Task: estimate the GGA-PBE result for La4N3F3 (P2/m).
Answer: volume of the unit cell (10 atoms) 180.7 Å³

Q: What does MACE-MPA-0 (machine-learned potential) give for Ga2Al2SbAs3 (Cm, no. 8)?
A: The unit cell volume is 397.9 Å³, the number of formula units Z is 2 and the volume per atom is 24.87 Å³.

Task: estimate the r²SCAN result for HfRe2O9 (P-4m2).
Answer: unit cell volume (12 atoms) 209.0 Å³

Q: What does SevenNet-l3i5 (machine-learned potential) give for BiRuO3 (R3c)?
A: The unit-cell volume (hexagonal axes, 30 atoms) is 384.2 Å³.

Task: estimate the r²SCAN result for YCuZn3Te5 (P3m1, no. 156).
Answer: cell volume (Z = 1) 284.3 Å³

Q: What does PET-OMAD-S (machine-learned potential) give for BaSrNBr (R3m, no. 160)?
A: The unit cell volume (hexagonal axes, 12 atoms) is 308.6 Å³.

Q: What does r2SCAN+rVV10 give for C16H21NO2 (P2_1, no. 4)?
A: The unit cell volume is 668.8 Å³, the number of atoms in the cell is 80 and the volume per atom is 8.360 Å³.

Task: estimate the vdW-DF-cx result for Tl4Sb4TeS7 (P1, no. 1).
Answer: unit-cell volume 441.4 Å³, number of formula units Z 1 and volume per atom 27.59 Å³

Task: estimate the vdW-DF-C09 result for Sr2MgWSe6 (I4/m, no. 87).
Answer: volume of the conventional unit cell (Z = 2) 499.1 Å³

Q: What does GGA-PBEsol give for ordered Al0.5In0.5O (I4mm, no. 107)?
A: The cell volume (8 atoms) is 120.1 Å³.

Q: What does r²SCAN give for MnFe2CuN (P4/mmm, no. 123)?
A: The volume of the conventional unit cell (5 atoms) is 56.35 Å³.

Q: What does r²SCAN give for C14 ScFe2 (P63/mmc)?
A: The cell volume is 175.3 Å³ and the number of formula units Z is 4.

Task: estimate the r²SCAN result for Ag2S (Cmcm, no. 63).
Answer: conventional cell volume (12 atoms) 244.6 Å³ and volume per atom 20.38 Å³

Q: What does rev-vdW-DF2 give for InGaAl2N4 (P-42m, no. 111)?
A: The cell volume V is 97.02 Å³ and the number of formula units Z is 1.

Q: What does r²SCAN give for Na3Li(C2O4)2 (P1)?
A: The volume of the unit cell is 178.9 Å³ and the number of formula units Z is 1.

Q: What does SCAN give for Ti (Fm-3m, no. 225)?
A: The volume of the unit cell is 69.15 Å³ and the number of atoms in the cell is 4.

Task: estimate the RPBE result for BaV2O5(SeO3) (Pnma, no. 62) (remark: it relaxed far from the starting structure).
Answer: unit cell volume (Z = 4) 860.6 Å³ and volume per atom 17.93 Å³

Q: What does PET-MAD-S 1.6 (machine-learned potential) give for GaAs (P4/mmm, no. 123)?
A: The cell volume is 39.50 Å³, the number of formula units Z is 1 and the volume per atom is 19.75 Å³.

Q: What does r²SCAN give for Ti3TaC2 (R-3m, no. 166)?
A: The cell volume (hexagonal axes) is 481.3 Å³ and the number of atoms in the cell is 36.

Task: estimate the r²SCAN result for BiPt2O4 (I41/a).
Answer: cell volume (Z = 4) 357.0 Å³

Q: What does r2SCAN+D3(BJ)-ATM+SOC give for cubic AlLaO3 (Pm-3m, no. 221)?
A: The unit cell volume is 53.96 Å³, the number of atoms in the cell is 5 and the volume per atom is 10.79 Å³.

Task: estimate the PET-OMat-S (machine-learned potential) result for Ti2RhPtZn2 (P-6m2, no. 187).
Answer: unit cell volume (Z = 1) 89.53 Å³

Q: What does r2SCAN+U give for LiFeSiO4 (R3, no. 146)?
A: The cell volume V (hexagonal axes, 126 atoms) is 1509 Å³.

Q: What does r2SCAN+rVV10 give for In3Te2 (P-3m1, no. 164)?
A: The cell volume (Z = 1) is 157.8 Å³.